Calculated properties

Crystal	Symmetry	Theory	Result
Tl3Sr2CeSe6	C2/m	r2SCAN+rVV10	conventional cell volume (24 atoms) 727.0 Å³; volume per atom 30.29 Å³
BaSrMgIn	F-43m, cubic	BEEF-vdW	conventional cell volume (Z = 4) 604.6 Å³
HfPtSn	F-43m	DFT (PBE)	conventional cell volume (12 atoms) 260.6 Å³
Fe3AlO6	R3	DFT (PBE)	conventional cell volume (hexagonal axes, Z = 3) 293.9 Å³
Ti6Al2PN	C2/m, monoclinic	BEEF-vdW	conventional cell volume 307.8 Å³; number of formula units Z 2; volume per atom 15.39 Å³
ordered Ta0.5Nb0.5Pd2	Cmmm, orthorhombic	PET-OMAD-S (machine-learned potential)	conventional cell volume (12 atoms) 186.3 Å³
AgAlSnS4	Imma, orthorhombic	r2SCAN+rVV10	conventional cell volume (Z = 4) 570.9 Å³
NaSrSn2	Cmcm, orthorhombic	DFT (r2SCAN)	conventional cell volume 518.1 Å³; number of formula units Z 4
β-Mg2P2O7	C2/m, monoclinic	MACE-MPA-0 (machine-learned potential)	conventional cell volume (22 atoms) 242.0 Å³
Pt2CuSn	P4/mmm	DFT (r2SCAN)	conventional cell volume 62.20 Å³; number of formula units Z 1
Al4PAsSb2	Amm2, orthorhombic	SevenNet-0 (machine-learned potential)	conventional cell volume (16 atoms) 410.0 Å³
scheelite-type SmVO4	-	hybrid DFT (HSE06)	conventional cell volume 297.1 Å³; number of formula units Z 4; volume per atom 12.38 Å³
NbSn5	Pmma, orthorhombic	DFT (r2SCAN)	conventional cell volume (12 atoms) 297.4 Å³
Ge17Se3	Pmma	hybrid DFT (HSE06)	conventional cell volume 1022 Å³; number of formula units Z 2
Fr8Hg2As3P	Pm, monoclinic	PET-MAD-S 1.6 (machine-learned potential)	conventional cell volume 663.8 Å³; number of formula units Z 1
Zr2BeC2	P63/mmc	DFT (r2SCAN)	conventional cell volume 115.0 Å³; number of formula units Z 2
Nd3SrN	Pm-3m, cubic	LDA+U	conventional cell volume (5 atoms) 130.7 Å³
RbCuZrS3	Cmcm, orthorhombic	rev-vdW-DF2	conventional cell volume 533.3 Å³; number of formula units Z 4; volume per atom 22.22 Å³
CsKLi2Cl4	Cmmm	HISS+SOC	conventional cell volume 473.5 Å³; number of formula units Z 2
LiAuS2	P42/mmc, tetragonal	DFT (r2SCAN)	conventional cell volume (8 atoms) 161.8 Å³
HfTaSnTe6	P3m1	r2SCAN+D3(BJ)	conventional cell volume (9 atoms) 271.8 Å³
Li3MnF5	Cc	DFT (PBE)	conventional cell volume (36 atoms) 418.0 Å³
cubic SrSi2	-	DFT (PBEsol)	conventional cell volume (Z = 4) 273.7 Å³; volume per atom 22.81 Å³
V7O12	P-1	r2SCAN+U	conventional cell volume (Z = 1) 191.7 Å³